BaCoN₃ (#12) (for T = 300 K) was studied in r²SCAN, where its lattice contribution to the thermal conductivity along c within one grain of size 100 nm equals 1.2 W/m·K.
Within r2SCAN+rVV10, Pu₃Br₇F (#8) is found to have a n(Pu 6d) per atom summed over filled states of 1.2, a barycentre of the filled part of the Pu 6d band referenced to the Fermi energy of -4.65 eV, a n(Pu 5f) per atom summed over filled states of 5.5, a barycentre of the filled part of the Pu 5f band referenced to the Fermi energy of -1.11 eV, a n(Br 4p) per atom summed over filled states of 5.3 and a barycentre of the filled part of the Br 4p band referenced to the Fermi energy of -4.16 eV.
ZrTeS₂ (#11) was studied in r2SCAN+rVV10, where its n(Zr 4d) per atom summed over filled states equals 2.7, its n(Te 5s) per atom summed over filled states equals 1.9, its occupied Te 5s band center relative to the valence band maximum equals -10.95 eV, its n(Te 5p) per atom summed over filled states equals 4.0, its occupied Te 5p band center relative to the valence band maximum equals -2.87 eV and its n(S 3p) per atom summed over filled states equals 4.6.
Within r²SCAN, Pb₄Ga₄GeS₁₂ (#114) ((001) biaxial strain, ε = +2.4%) (remark: without LO-TO splitting) is found to have a highest-frequency Γ mode without LO–TO splitting of 392 cm^-1.
Within LDA+SOC, CaAgBi (#186) (at 4 GPa) is found to have a volume per atom of 23.1 A^3/atom.
ZrTi6Bi6 (P6/mmm) was studied in r²SCAN, where its CIELAB lightness L* equals 76, its colour parameter a* equals 1, its CIE 1976 b* coordinate equals -1 and its chroma (C*_ab) equals 1.
Within r²SCAN, Ti₄Ta₂NbMo₂ (#2) is found to have a 11 component of the elastic stiffness tensor in Voigt notation of 243 GPa, a 12 component of the elastic stiffness tensor in Voigt notation of 134 GPa, a 13 component of the elastic stiffness tensor in Voigt notation of 126 GPa, a 22 component of the elastic stiffness tensor in Voigt notation of 237 GPa, a 23 component of the elastic stiffness tensor in Voigt notation of 123 GPa and a 33 component of the elastic stiffness tensor in Voigt notation of 244 GPa.
NiCuAs (#129) was studied in r²SCAN, where its CIELAB lightness L* equals 75, its colour parameter a* equals 2, its CIE 1976 b* coordinate equals 6 and its chroma (C*_ab) equals 7.
Hg₃Se₂Te (#156) was studied in PBEsol, where its bulk modulus equals 48 GPa.
Within r²SCAN, Ni₅CuZn₆ (#65) is found to have a N_3d(E_F) of Ni in states/(eV·Ni atom) of 0.65, a N_3d(E_F) of Cu in states/(eV·Cu atom) of 0.098 and a N_3d(E_F) of Zn in states/(eV·Zn atom) of 0.011.
Ca₃Cu₄Sb₄ (#164) was studied in r²SCAN, where its worst-axis ρ_0λ equals 225 ×10⁻¹⁶ Ω m².
Within r²SCAN, TaW (#11) is found to have a reflectance at a wavelength of 450 nm of 52 %, a reflectance at a wavelength of 550 nm of 54 %, a reflectance at a wavelength of 633 nm of 57 % and a reflectance at a wavelength of 650 nm of 58 %.
YRh₄P₂ (#136) was studied in r²SCAN, where its reflectance at a wavelength of 450 nm equals 57 %, its reflectance at a wavelength of 550 nm equals 61 %, its reflectance at a wavelength of 633 nm equals 63 % and its reflectance at a wavelength of 650 nm equals 62 %.
Cu5AgP (P4/mmm) was studied in r²SCAN (remark: metallic, and in good metals electrons carry most of the heat), where its ratio of bulk to shear moduli (K/G) equals 4.00, its speed of longitudinal sound waves equals 4.68 km/s, its transverse elastic wave velocity v_t equals 2.03 km/s, its average speed of sound equals 2.29 km/s, its Debye temperature T_D equals 289 K and its lower limit of lattice thermal conductivity equals 0.87 W/m·K.
MgScInI₆ (#149) was studied in r2SCAN+rVV10, where its volume per atom equals 39.2 A^3/atom.
MgInCrO₄ (#91) was studied in r2SCAN+U and HSE06, where its largest thickness-shear coupling k² equals 0.0 %, its maximum e_31,f equals 0.03 C m⁻² and its maximum energy harvesting figure of merit equals 0.01 GPa.
Zr2VFe3 (R-3m) (at 4 GPa) was studied in MACE-MPA-0 (machine-learned potential), where its lowest zone-center optical phonon frequency (negative if imaginary) equals 132.1 cm^-1.
LaRhCu2 (Pmmn) was studied in r²SCAN, where its optical absorption per unit volume of a small spherical particle in water between 400 and 700 nm equals 15 μm²/μm³ and its optical absorption per unit volume of a small spherical particle in water between 700 and 1350 nm equals 6.1 μm²/μm³.
Within r²SCAN, Ti5Fe4Co (P4/mmm) is found to have a real permittivity ε′ at 633 nm of 16 and an imaginary dielectric function ε_2(633 nm) of 29.
H in an interstitial position (Hᵢ) in ZrS₂ (#186) was studied in r2SCAN+rVV10 with HSE06 band edges (remark: further charges may be stable), where its E(-/+) - E_VBM equals 1.70 eV and its E_CBM - E(-/+) equals 0.09 eV.
BiFe(AsO₄)₂ (#119) was studied in r2SCAN+U, where its electron effective mass equals 23.00 m_e.
CaO (#216) was studied in MACE-MPA-0+D3(BJ) (machine-learned potential), where its ΔH_f equals -3.01 eV per atom. As measured, CaO (cubic, Fm-3m) has a formation enthalpy of -634.9 kJ/mol (298 K).
A (100) slab of Cs₃(HSeO₄)(SeO₄) (#11) (top layer 2 Cs, then 2 O, from the bulk band edges) was studied in r²SCAN, where its surface ionization potential equals 5.92 eV.
Sc5PtAl4 (P4/mmm) was studied in r²SCAN, where its spectral extent of optical hyperbolicity equals 0.00 eV and its average interband ε₂ between 800 and 2500 nm equals 27.